Computed values

Crystal, Space group, Theory, Remark, Result, observed
ordered ScZr0.5Ti0.5N2, No. 10, r²SCAN, -, wavelength of the dip in reflectivity 540 nm; dip reflectance 11 %, -
M-type hexaferrite BaFe12O19, -, r2SCAN+rVV10, with HSE06's ε∞, highest phonon frequency as q → 0 including the nonanalytic term 731 cm^-1, -
Zr3AlN(010)/Cu3Au(110) interface, -, r2SCAN+rVV10, -, W_sep 3.84 J/m^2; smallest cross-interface atomic separation 2.56 Å; ΔΦ (film relative to the substrate) -0.765 eV, -
C, Fd-3m, optB88-vdW, without LO-TO splitting, highest-frequency Γ mode without LO–TO splitting 1288 cm^-1, "highest zone-centre phonon = 1331 cm⁻¹ (diamond, Raman)"